Computed values

Calculations on IrCo2CuAl4 in R-3m with r2SCAN (remark: doubtful: the cells may be in different spin or electronic states, so their differences needn't come from the stated change) yield a conventional cell volume (hexagonal axes) of 294.9 Å³, a number of formula units Z of 3 and a volume per atom of 12.29 Å³. Calculations on K2NiF4-type Sr2TiO4 with r2SCAN yield a cell volume V of 191.3 Å³ and a number of atoms in the cell of 14. Calculations on Cr1 In1 Pt2 in P4/mmm, #123 with PET-OMat-S (machine-learned potential) yield a cell volume V of 65.94 Å³ and a number of atoms in the cell of 4. With PBEsol, we obtain for Ba1 O6 Sr1 Ti1 Zr1 in Pmm2, #25 a unit cell volume of 132.7 Å³ and a number of formula units Z of 1. Calculations on Cd3Te3O10 in P21 with PBEsol yield a unit cell volume of 467.5 Å³ and a number of atoms in the cell of 32. Calculations on fcc Fe in Fm-3m with r2SCAN yield a conventional cell volume (4 atoms) of 48.48 Å³. Calculations on Ag1 Ba2 Co1 N1 in P4/mmm, #123 with r²SCAN+rVV10 yield a unit cell volume of 116.5 Å³ and a number of formula units Z of 1. Calculations on Ta2CrFe in Pm-3m with PBEsol yield a cell volume (16 atoms) of 223.9 Å³ and a volume per atom of 14.00 Å³. With r²SCAN+U, we obtain for As1 Bi1 Mn1 O6 in P312, #149 a unit cell volume (Z = 1) of 105.8 Å³ and a volume per atom of 11.76 Å³. Calculations on Ba3 Cr2 O8 in R-3m, #166 with PBEsol yield a unit cell volume (hexagonal axes, Z = 3) of 593.6 Å³. Calculations on Li2 Nb1 O6 Ta1 in Amm2, #38 with AM05 yield a unit cell volume of 284.0 Å³ and a number of formula units Z of 2. Calculations on Ne in Fm-3m, #225 with HSE06+D3 (remark: doubtful: two programs disagree under rVV10) yield a conventional cell volume (4 atoms) of 74.42 Å³ and a volume per atom of 18.61 Å³.